Simulation summary

## LiSc2Zn4Al (P4/mmm), (111) surface
PBEsol results
electron work function: 3.60 eV

## Zn3BeO4 (Pmn21), CB electrons
r2SCAN+SOC results
Seebeck coefficient (1e+18 cm⁻³ doping, 300 K): -338 μV/K
Seebeck coefficient (1e+19 cm⁻³ doping, 300 K): -155 μV/K
Seebeck coefficient (1e+20 cm⁻³ doping, 300 K): -43 μV/K

## K2Hf2S5 (C2/c)
r2SCAN+rVV10 results
density of states effective mass for electrons: 1.4 m₀
N_C (300 K): 4.1e+19 cm^-3
ΔE to next CB: 0.08 eV
hole effective mass m_p*: 2.6 m₀
hole density-of-states effective mass: 3.7 m₀
300 K effective density of valence-band states N_V: 1.8e+20 cm^-3

## MgCd2S3 (P3m1), -3% equibiaxial strain in (0001), other strain components zero
r2SCAN results
min. optical phonon freq. at Γ (imag. as negative): 24.20 cm^-1
mean high-frequency relative permittivity: 4.815
long-wavelength index of refraction (isotropic average): 2.194
birefringence (n_e − n_o): 0.023

## Li3Ge (P63/mcm)
r2SCAN results
heat of formation: -0.21 eV per atom

## La2AuP2O (C2/m)
r2SCAN+SOC results
remark: The undoped crystal's own electrons and holes change the coefficient by 10 μV/K or more up to 10¹⁹ per cm³ at 300 K, up to 10²⁰ at 600 K and up to 10²⁰ at 900 K, and the second set's often at heavier doping and lower temperature too. Those values, of which some even have their sign reversed, hang on the gap, and on giving electrons and holes the same relaxation time. r2SCAN usually makes a gap too narrow. HSE06 gives these bands a gap of 0.18 eV
intrinsic charge-carrier density (n_i, 300 K): 1.4e+19 cm^-3
intrinsic charge-carrier density (n_i, 600 K): 4.9e+19 cm^-3
intrinsic charge-carrier density (n_i, 900 K): 1e+20 cm^-3

## Sr2Sc2O5 (C2/m)
G0W0+BSE results
electron–hole binding energy of the lowest direct excitonic state: 0.608 eV
589 nm refractive index with excitonic contributions included: 2.036

## melt-quenched amorphous (ZrO2)0.695(TiO2)0.235(Ta2O5)0.07
r2SCAN+rVV10 results
remark: a learned potential made the glass; this method failed its lab check; its conductivities tend to be low
Allen–Feldman thermal conductivity κ_AF at T = 600 K: 1.21 W m-1 K-1

## CoSnWO6 (P2/c)
r2SCAN+U+rVV10 results
maximum local moment m_max: 2.62 Bohr magnetons
magnetization: 0.00 T
energy of the lowest non-ferromagnetic order relative to the ferromagnetic state: -4 meV per magnetic atom

## cubic CeO2, CB electrons
r2SCAN+SOC results
remark: The electrons are so heavy that they may hop rather than move in bands, which the calculation assumes
Seebeck coefficient (1e+18 cm⁻³ doping, 300 K): -896 μV/K
Seebeck coefficient (1e+19 cm⁻³ doping, 300 K): -697 μV/K
Seebeck coefficient (1e+20 cm⁻³ doping, 300 K): -499 μV/K
Seebeck coefficient (1e+21 cm⁻³ doping, 300 K): -303 μV/K

## CaCuSb (P63/mmc), Ca antisite on the Cu site
r2SCAN with HSE06 band edges results
trap level E_t − E_v (+/0): 0.28 eV
trap depth E_c − E_t (+/0): 0.01 eV

## MgAuZn (Pm)
PBEsol results
electronic density of states near the Fermi level (within about 0.2 eV): 0.305 states/eV per atom
ħω_p (directional average): 7.638 eV
product of resistivity and electron mean free path, averaged over directions: 9.624 10⁻¹⁶ Ω m²

## Sr4Cr3O10 (I4/mmm)
r2SCAN+U results
relative change in magnetic moment per unit volumetric strain, (dM/M)/(dV/V): 0.62
hydrostatic bulk modulus: 158 GPa

## Bi2Se3 on GaS
HSE06 with r2SCAN's spin-orbit shift results
calculated energy gap of the bottom layer: 3.30 eV

## Hf2Ge (I4/mcm), (112) surface
r2SCAN results
remark: on (112), with the saddle 0.99 eV below the gas
dissociative adsorption barrier of gas-phase H2O (r2SCAN): 0.00 eV

## PdPtSi (F-43m)
LDA results
bulk modulus: 223 GPa